Computed values

formula  space group  case  functional  remark  result
glassy 57.3Al2O3-29.1HfO2-13.7La2O3 (mol%)  -  -  r2SCAN+rVV10  a learned potential made the glass  electronic dielectric constant 3.32; static dielectric constant 13.5
LiNi2Ga3O7  C2/m  -  r2SCAN+U  -  net magnetic moment 0.00 μB/atom
Ca3SiO4Br2  P-1  -  r²SCAN  -  electronic permittivity 3.14; ionic permittivity 9.24; refractive index 1.77; birefringence 0.026; reflectance below the gap 0.077; electronic polarisability 17.8 Å³ per formula unit
La4Ni3Sb8  I-42m  -  r2SCAN+rVV10  -  formation energy -0.91 eV/atom
trirutile cobalt tantalate (100) surface  -  terminated by 3 O, with CoTa2 beneath  r2SCAN+U  -  filled surface states above valence top 0.34 eV; tensile surface stress averaged over directions -0.1 N/m
ScIr3Si7  R-3c  -  r²SCAN  -  mean phonon frequency (Sc) 160 cm-1; mean phonon frequency (Ir) 154 cm-1; mean phonon frequency (Si) 322 cm-1
Mg3Ag2Al  Fd-3m  -  r²SCAN  -  reflectance (450 nm) 74 %; reflectance (550 nm) 78 %; reflectance (633 nm) 79 %; reflectance (650 nm) 79 %
Sc4Ni2AlGe4  C2/m  -  r²SCAN  -  plasma frequency 2.21 eV; rms Fermi velocity 3.08 ×10⁵ m/s; resistivity times mean free path 33.5 ×10⁻¹⁶ Ω m²; lowest plasma frequency 1.53 eV; highest plasma frequency 2.64 eV; resistivity times mean free path along best axis 23.5 ×10⁻¹⁶ Ω m²
Ca5MgIn6  Immm  -  r²SCAN  -  plasma frequency 4.31 eV; rms Fermi velocity 7.42 ×10⁵ m/s; resistivity times mean free path 21.1 ×10⁻¹⁶ Ω m²; lowest plasma frequency 3.44 eV; highest plasma frequency 4.71 eV; resistivity times mean free path along best axis 17.6 ×10⁻¹⁶ Ω m²
BiAlO3  P4mm  -  r²SCAN  signs depend on the cell's orientation  second-harmonic coefficient (d33) -5.43 pm/V; second-harmonic coefficient (d31) -3.28 pm/V
EuPtGe  P213  -  r²SCAN  -  permittivity at 633 nm (ε1) 3.5; permittivity at 633 nm (ε2) 20
Rh3Zn2Sb  P-3m1  -2.4% uniaxial strain parallel to [11-20]  r²SCAN  -  mean transverse strain 1.240 %
Sr2SnSbAs  P21/m  -  r2SCAN+rVV10  -  hole mass (along b) 1.1 m_e; hole mass (at 14° from a) 2.6 m_e; hole mass (at 14° from the normal to the ab plane) 3.1 m_e
Hf2Sn2Se5S3  Cm  -  rVV10  -  volume 25.6 Å³/atom
cristobalite-He II (HeSiO2)  -  -  r²SCAN  -  distance to the next valence band 0.00 eV
NpTi2O6  C2/m  -  r2SCAN+U  -  largest atomic moment 2.60 μB